Computed values

Bi₆PuO₁₂ (bismuth plutonium oxide) (space group P1̄, #2); r2SCAN+U; average Bader volume per Bi atom: 19.5 Å3; average Bader volume per Pu atom: 14.1 Å3; average Bader volume per O atom: 14.7 Å3
Li2Cu2HfS4 (space group C2/m); DFT-r2SCAN; electron effective mass m_n* (density of states): 0.79 m_e; electron effective density of states (Nc) at 300 K: 1.8e+19 cm⁻³; energy of the next conduction band above the lowest one: 1.71 eV; hole mass: 0.94 m_e; hole density-of-states effective mass: 1.7 m_e; valence-band effective DOS at 300 K: 5.7e+19 cm⁻³
ordered Mg₀.₅Zn₀.₅Te₀.₅Se₀.₅ (space group R3m, #160), fluorine-for-tellurium substitution (F_Te), in the growth limit that most favours this defect; r2SCAN+rVV10 with HSE06 band edges; energy of formation for net charge +1 with the electron chemical potential at the VBM: 1.28 eV; energy of formation for net charge -1 with the electron chemical potential at the VBM: 4.33 eV
Ca₄SiP (space group P4/mmm, #123); DFT-r2SCAN; electric field gradient (EFG) V_zz at calcium nuclei: -1.06 ×10²¹ V/m²; EFG asymmetry (Ca): 0.73; abs(C_Q) for Ca: 1.05 MHz; highest Ca NQR frequency: 0.212 MHz; electric field gradient (EFG) V_zz at silicon nuclei: 0.48 ×10²¹ V/m²; EFG asymmetry (Si): 0.00
glassy TiO₂-Ga₂O₃-Nb₂O₅-Al₂O₃ (molar ratio 56.1:22.3:14.4:7.2); r2SCAN+rVV10 (remark: a learned potential made the glass); density: 4.465 g/cc; Young's modulus E: 112.548 GPa; average cation CN: 5.316; avg. bond length: 1.933 Å; ΔE_form: -2.822 eV per atom
Cu6Zn3Sn3Se4S8 (space group Cm), Sb on Sn's site, site 2a at 0.0 0 0.51, in the growth that favours it most; r2SCAN with HSE06 band edges; energy of formation for net charge +1 with the electron chemical potential at the VBM: 0.39 eV; energy of formation for net charge 0 with the electron chemical potential at the VBM: 0.91 eV; energy of formation for net charge -1 with the electron chemical potential at the VBM: 1.84 eV
Ge₄Te₅ (space group P3̄m1, #164); DFT-r2SCAN; line resistivity at 8 nm linewidth and 300 K (square cross-section, r2SCAN): 87.7 μΩ-cm
Mg₂AsN₃ (space group Cmc2₁, #36), at 600 kelvin; DFT-r2SCAN; lattice component of thermal conductivity (κ_l): 19 W/mK; isotopically pure lattice thermal conductivity: 19 W/mK; lattice thermal conductivity κ_L for 100 nm grains: 12 W/mK; phonon thermal diffusivity D_ph: 6.1 mm²/s; C_V per unit volume: 3.10 MJ/(m³ K); heat-capacity-weighted anharmonic phonon linewidth as a percentage of frequency: 1.5
P-4m2 InGaSb2(100) [zincblende (110)] on P63mc CdS(10-10); r2SCAN+rVV10 with HSE06 band edges; valence band step from CdS to InGaSb₂: 1.91 eV; conduction band step from CdS to InGaSb₂: -0.164 eV
Ni₂CrV₃(PO₄)₆ (space group P1, #1); r2SCAN+U; C24: -4.0 GPa; C25: -2.3 GPa; C26: -17.1 GPa; C34: -13.1 GPa; C35: -19.7 GPa; C36: -4.2 GPa
Mn(BF₄)F (space group C2/c, #15); r2SCAN+U; total magnetic moment per atom: 0.00 μB/atom
Cu₂MgSnTe₄ (copper magnesium tin telluride) (space group I4̄, #82), magnesium antisite on the copper site (Mg_Cu), 2c (0, 0.5, 0.25); r2SCAN+rVV10 with HSE06 band edges; (+/0) level relative to the valence band maximum: 0.69 eV; (+/0) level's depth below the conduction band minimum: 0.02 eV
Li7TaO6 (space group R3), +3% shear strain between [11-20] and [1-100]; DFT-HSE06 (remark: doubtful); electron effective mass: 2.55 m_e
Mn-Rh-Ir compound MnRhIr₂ (space group I4/mmm, #139); DFT-r2SCAN; lightness in the CIE L*a*b* color space: 86; CIELAB a* (+ red, − green): 2; yellowness (b*): 0.00; C*: 2
plutonium (space group P2₁/m, #11); DFT-r2SCAN; maximum ρλ over the transport axes: 23.3 ×10⁻¹⁶ Ω m²
elpasolite Cs₂NaErCl₆; r2SCAN+rVV10; highest Cl NQR frequency: 3.36 MHz
Ir-Cu-Zn compound Ir₅CuZn₆ (space group Cmmm, #65); DFT-r2SCAN; average Ir Bader charge: -0.70 e; average Cu Bader charge: 0.12 e; average Zn Bader charge: 0.56 e
Pb₂(BO₃)Br (space group P321, #150), fluorine-for-oxygen substitution (F_O), in the growth limit that most favours this defect; r2SCAN with HSE06 band edges (remark: further charges may be stable); formation energy for E_F in the middle of the band gap: 0.89 eV
Ca₃Mn₂FeO₉ (calcium manganese iron oxide) (space group P3m1, #156); DFT-r2SCAN; total magnetic moment per atom: 0.27 μB/atom
La-Au-Al compound La₄Au₉Al₁₃ (space group P6̄m2, #187); DFT-r2SCAN; ε_2 at 3 eV excluding the intraband (Drude) term: 14; ε_2 at 5 eV excluding the intraband (Drude) term: 7.0
Na₆MgCl₈ (sodium magnesium chloride) (space group Fm3̄m, #225), (100) face; DFT-r2SCAN; surface energy γ: 0.21 J/m^2
Li₄OsO₅ (lithium osmium oxide) (space group I4/m, #87); DFT-HSE06; maximum magnitude of the atomic-sphere moment μ(Os): 0.84 Bohr magnetons
Ag3(PF6)F2 (space group C222); r2SCAN+rVV10; ΔE(VB1–VB2): 0.22 eV
CsRbAgSb (space group Ama2); GW (G0W0 from HSE06); computed smallest direct gap: 2.221 eV
Nb3GaC2 (space group P63/mmc), (10-12) surface; DFT-r2SCAN; work function φ: 3.54 eV
Sn₆SiO₈(100) (space group F4̄3m, #216), terminated by 2 O over Sn, from the bulk band edges; DFT-HSE06; surface EA: 3.34 eV
MgBe2Se3 (space group Cc), (010) surface, 5.8 Å film; HSE06+BSE; binding energy of the lowest zero-momentum exciton: 1.153 eV; spectral position of the lowest-energy bright exciton: 2.762 eV
C₂₀H₁₉N (space group P1̄, #2); r2SCAN+rVV10; effective electron mass at 5° to the [011̄] direction: 2.0 m_e; electron effective mass at 23° from the a axis: 7.6 m_e
Sc2NiRh3 (space group R-3m); DFT-r2SCAN; shear modulus of elasticity: 74.4 GPa; elastic modulus: 196 GPa; Poisson's ratio ν: 0.32; density: 8.19 g/cc; bulk modulus (K): 181 GPa; A_U: 0.42
Na₄Au₂BiP (sodium gold bismuth phosphide) (space group Amm2, #38); DFT-r2SCAN; electron occupation of the 3p subshell per phosphorus atom: 4.3; mean energy of the filled phosphorus 3p states measured from the valence band edge: -2.18 eV
barium zinc germanate (space group P6₃, #173); DFT-r2SCAN; dE_g/dP: 38.3 meV/GPa; computed band gap volume deformation potential: -2.94 eV; bulk modulus (K): 76.8 GPa
Sr₃AuGe₃ (strontium gold germanide) (space group C2/m, #12); DFT-r2SCAN; maximum ρλ over the transport axes: 173 ×10⁻¹⁶ Ω m²